## a-GeTeSe (atomic ratio Ge:Te:Se = 10:28:62)
r²SCAN with HSE06's shift results
remark: a learned potential made the glass
RI at 1550 nm: 3.215

## Cs1 Nb1 O8 P2 (space group C2/m, #12), mobile electrons
HSE06 + SOC results
thermoelectric power (TEP) at 600 K with doping of 1e+18 per cubic centimetre: -702 μV K⁻¹
thermoelectric power (TEP) at 600 K with doping of 1e+19 per cubic centimetre: -504 μV K⁻¹
thermoelectric power (TEP) at 600 K with doping of 1e+20 per cubic centimetre: -309 μV K⁻¹
thermoelectric power (TEP) at 600 K with doping of 1e+21 per cubic centimetre: -134 μV K⁻¹

## Be2 F8 K1 V1 (space group R3̄, #148)
r²SCAN+U results
energy above the convex hull: 19 meV/atom
calculated density: 2.84 g/cc

## As1 B5 Ga3 N7 (space group R3m, #160)
r²SCAN results
remark: doubtful: it includes the strain energy of another functional's geometry
heat of formation: -0.56 eV atom⁻¹

## Sc3InGaN5 (space group Imm2)
r²SCAN results
remark: without LO-TO splitting
maximum zone-center phonon frequency (no LO-TO splitting): 661 cm^-1

## Sr2InSn6 (space group Immm)
r²SCAN results
heat of formation: -0.31 eV atom⁻¹

## As2 Be1 Rb4 (space group R3̄m, #166)
r²SCAN+rVV10 results
NN Be–As separation: 2.07 angstrom
NN Rb–As separation: 3.44 angstrom
NN Rb–Be separation: 3.54 angstrom

## C2 S2 Sc3 Ti1 (space group P3m1, #156)
r²SCAN results
Sc 3d orbital occupancy per atom: 1.8
Ti 3d orbital occupancy per atom: 2.7
centroid of the occupied Ti 3d PDOS (EF = 0): -3.12 eV
C 2p orbital occupancy per atom: 3.5
centroid of the occupied C 2p PDOS (EF = 0): -2.48 eV
S 3p orbital occupancy per atom: 4.8

## Sr2ZnGa3 (space group Fmmm)
r²SCAN results
unscreened free-electron (Drude) plasma energy: 3.82 eV
minimum unscreened ħω_p over polarizations: 2.42 eV
energy of the lowest plasmon mode: 2.51 eV
transparency bandwidth above the plasmon resonance: 0.00 eV
−ε1/ε2 at 633 nm: 0.94
αs (opaque sample): 46 %

## Ba1 Mn1 Ni1 P2 (space group I4̄m2, #119)
M06-SX results
electronic density of states near the Fermi level (within about 0.2 eV): 0.203 states/eV per atom

## Mg1 O6 Te1 Zn2 (space group C2/c, #15)
r²SCAN results
V/N: 12.5 Å³/atom

## Ba7 Cl2 H12 (space group P6̄, #174)
r²SCAN shifted to the HSE06 gap results
ordinary-ray index of refraction at a wavelength of 589 nm: 1.96
refractive index for 589 nm light polarised parallel to the c-axis: 1.93